Calculated properties

We ran HSE06 on a substitutionally disordered alloy of MgxCu1−xO (x = 0.875) (space group No. 225) and found that its calculated VBM–CBM gap is 3.39 eV. We ran r2SCAN+rVV10 on glassy 68In2O3–32Ga2O3 (mol%) (remark: a learned potential made the glass) and found that its mass per unit volume is 6.37 g/cm3. We ran r²SCAN on Al2FeCr3 (space group No. 99) and found that its magnetic moment per atom is 0.29 Bohr magnetons per atom. When Zr3Mn2Rh (space group P4/mmm) is calculated with r²SCAN, the largest magnetic moment from the spin density integrated over an atomic sphere is 3.50 μB. We ran r²SCAN on Al2PtBa (space group No. 166) and found that its ratio of absorption cross-section to particle volume for a small sphere suspended in water at wavelengths of 400 to 700 nm is 30 μm²/μm³ and its ratio of absorption cross-section to particle volume for a small sphere suspended in water at wavelengths of 700 to 1350 nm is 6.8 μm²/μm³. We ran MS2 on CsRbCaCl4 (space group I4mm) (+2.4% biaxial strain in the (001) plane) and found that its volume is 35.9 Å³/atom. We ran r²SCAN on Al2ZrSc (space group No. 47) and found that its bulk elastic modulus is 93 GPa. When La6P2N (space group P21/c) is calculated with r2SCAN+rVV10, the ⟨q_Bader⟩(La) is 0.91 e, the ⟨q_Bader⟩(P) is -1.86 e and the ⟨q_Bader⟩(N) is -1.77 e. When TiSe5 (space group No. 63) (at a pressure of 1 GPa) is calculated with r2SCAN+D3(BJ), the volume is 23.4 Å³/atom. When CuY3S (space group No. 62) is calculated with r²SCAN, the S NQCC (absolute value) is 1.27 MHz and the frequency of the uppermost S NQR line is 0.649 MHz. When Ir3Ru2Fe (space group No. 11) is calculated with r²SCAN, the d_NN(Ru–Ir) is 2.64 Å, the d_NN(Fe–Ir) is 2.65 Å and the shortest Ir–Ir distance is 2.68 Å. When Sn on Bi's site in BiTeI (space group P21/m) (in equilibrium with the phases into which the crystal would decompose) is calculated with r2SCAN+rVV10 with HSE06 band edges, the formation energy (E_F = E_g/2) is 0.53 eV. When Sn2W5V (space group No. 115) is calculated with MACE-MPA-0 (machine-learned potential), the formation energy per atom is 0.28 eV per atom. When α-Li2Te2O5 is calculated with r2SCAN+rVV10, the Pugh's ratio B/G is 1.26, the longitudinal sound velocity is 3.81 km/s, the v_t is 2.36 km/s, the Debye sound velocity v_D is 2.61 km/s, the Debye temperature is 326 K and the κ_ph,min is 0.84 W/m·K. We ran r2SCAN+rVV10 on C12H12N2OS (space group P21) and found that its hole effective mass at 2° from the a axis is 21 m_e. When valence-band holes in perovskite TiHgO3 (space group No. 167) is calculated with HSE06+SOC, the peak relaxation-time-normalized power factor at 300 K with S at least 100 μV K⁻¹ in absolute value is 10 ×10¹⁰ W/(m K² s). When VTiSr2N4 (space group No. 129) (double counting: fixed, bands: r2scan, kelvin: 600) is calculated with r2SCAN+DMFT at 600 K with a fixed double counting, the proportion of states on the magnetic ions at the poorer edge of the DMFT band gap, defined as 0 if the gap is absent or set by a broad band is 0.00 %. When CuLaSrSi3 (space group No. 69) is calculated with r²SCAN, the ratio of absorption cross-section to particle volume for a small sphere suspended in water at wavelengths of 400 to 700 nm is 13 μm²/μm³ and the ratio of absorption cross-section to particle volume for a small sphere suspended in water at wavelengths of 700 to 1350 nm is 5.6 μm²/μm³. We ran r2SCAN+rVV10 with HSE06 band edges on a C dopant on an O site in Sn3O4 (space group No. 14) (4e (0.23, 0.68, 0.5)) and found that its (4+/2+) CTL below the CBM is 2.20 eV, its (2+/+) CTL below the CBM is 2.20 eV, its (-/2-) CTL above the VBM is 2.12 eV and its (-/2-) CTL below the CBM is 0.37 eV. We ran PBEsol+DMFT on V (space group Fddd) and found that its largest lasting magnetic moment of any d shell in the paramagnetic regime is 0.248 μB, its largest equal-time local magnetic moment of any d shell is 1.900 μB and its ratio of the quasiparticle effective mass to the band mass is 1.302. We ran r²SCAN on VTa14 (space group No. 136) and found that its volume is 18.1 Å³/atom. When Tl2ICl (space group No. 119) is calculated with r2SCAN+rVV10, the volume is 34.1 Å³/atom. We ran HSE06 on SrMnAuP (space group P4/nmm) and found that its calculated VBM–CBM gap is 0.00 eV. We ran HSE06 on Pa2OF8 (space group C2/m) and found that its calculated direct band gap is 5.58 eV, its calculated E_g (with SOC) is 5.30 eV and its calculated smallest same-k valence-to-conduction gap with SOC is 5.36 eV.